We ran r2SCAN meta-GGA on tetragonal AgCuHgGeTe4 (I-4) and found that its volume of the unit cell (16 atoms) is 486.1 Å³ and its volume per atom is 30.38 Å³.
When rhombohedral Ta6Mo (R-3) is calculated with EAM (force field), the cell volume V (hexagonal axes, 21 atoms) is 369.6 Å³ and the volume per atom is 17.60 Å³.